{"formula": "CdPtH6", "sg": "R-3, rhombohedral", "xc": "DFT (PBEsol)", "volume of the conventional unit cell (hexagonal axes, 24 atoms) [Å³]": 215.0}
{"formula": "NaLiO", "sg": "F-43m, cubic", "xc": "DFT (PBE)", "volume of the unit cell (12 atoms) [Å³]": 141.2}
{"formula": "C15 TbMn2", "xc": "r2SCAN meta-GGA", "conventional cell volume [Å³]": 483.1, "number of atoms in the cell": 24}
{"formula": "Pt3GeSe5", "sg": "Cm, monoclinic", "xc": "r2SCAN+rVV10", "volume of the unit cell (Z = 2) [Å³]": 360.4, "volume per atom [Å³]": 20.02}
{"formula": "MnHfBr6", "sg": "R-3", "xc": "r2SCAN meta-GGA", "unit cell volume (hexagonal axes, Z = 3) [Å³]": 694.0, "volume per atom [Å³]": 28.92}
{"formula": "In2AlAs2Sb", "sg": "I-4m2, tetragonal", "xc": "r2SCAN+D3(BJ)", "unit cell volume [Å³]": 336.6, "number of atoms in the cell": 12}
{"formula": "SrMnFe4O8", "sg": "P-31m, trigonal", "xc": "r2SCAN+U", "cell volume V (Z = 1) [Å³]": 178.8}
{"formula": "Sc3InN4", "sg": "Cmmm", "xc": "PET-OMat-S (machine-learned potential)", "unit cell volume [Å³]": 190.4, "number of formula units Z": 2, "volume per atom [Å³]": 11.90}
{"formula": "NiCu2", "sg": "I4/mmm, tetragonal", "xc": "DFT-LDA", "cell volume (Z = 2) [Å³]": 63.01}
{"formula": "Mn3Si", "sg": "P63/mmc, hexagonal", "xc": "HSE06 hybrid DFT", "remark": "not the ground state; doubtful", "unit cell volume (8 atoms) [Å³]": 122.0}
{"formula": "ordered Ga0.8Al0.2As", "sg": "I-4m2, tetragonal", "xc": "GFN1-xTB (tight binding)", "cell volume V [Å³]": 471.0, "number of atoms in the cell": 20}
{"formula": "Co8RuIr", "sg": "P3m1, trigonal", "xc": "DFT (PBEsol)", "unit cell volume (10 atoms) [Å³]": 112.1}
{"formula": "ZrSiO4", "sg": "P2, monoclinic", "xc": "DFT (PBEsol)", "cell volume (Z = 3) [Å³]": 282.0}
{"formula": "SrCa2Zn9", "sg": "R-3m, rhombohedral", "xc": "DFT (PBEsol)", "cell volume (hexagonal axes, 36 atoms) [Å³]": 662.5}
{"formula": "PdGe", "sg": "I-4m2, tetragonal", "xc": "PET-OMat-S (machine-learned potential)", "volume of the conventional unit cell (Z = 2) [Å³]": 69.92}
{"formula": "alpha-FeP4", "xc": "vdW-DF-cx", "cell volume (30 atoms) [Å³]": 426.9, "volume per atom [Å³]": 14.23}
{"formula": "K7Sc15S18", "sg": "R-3, rhombohedral", "xc": "r2SCAN+rVV10", "volume of the conventional unit cell (hexagonal axes, 120 atoms) [Å³]": 3054}
{"formula": "3R-WS2", "xc": "DFT-LDA", "cell volume (hexagonal axes) [Å³]": 152.5, "number of formula units Z": 3}
{"formula": "LiGaS2", "sg": "P21, monoclinic", "xc": "PET-OMAD-S (machine-learned potential)", "volume of the conventional unit cell [Å³]": 318.7, "number of atoms in the cell": 16}
{"formula": "Zn3TeO6", "sg": "Ia-3, cubic", "xc": "r2SCAN meta-GGA", "unit cell volume [Å³]": 888.0, "number of atoms in the cell": 80}
{"formula": "Hg2Tl4ClF3", "sg": "C222, orthorhombic", "xc": "r2SCAN meta-GGA", "volume of the conventional unit cell [Å³]": 546.5, "number of formula units Z": 2}
{"formula": "Hf2TaIrO8", "sg": "Cmm2, orthorhombic", "xc": "DFT (PBEsol)", "volume of the unit cell (24 atoms) [Å³]": 284.2}
{"formula": "Nb5Ge3", "sg": "I4/mcm, tetragonal", "xc": "r2SCAN meta-GGA", "unit cell volume (32 atoms) [Å³]": 533.1, "volume per atom [Å³]": 16.66}
{"formula": "Sr6InGa2Si3", "sg": "C2, monoclinic", "xc": "MACE-MPA-0 (machine-learned potential)", "cell volume V (24 atoms) [Å³]": 728.3, "volume per atom [Å³]": 30.35}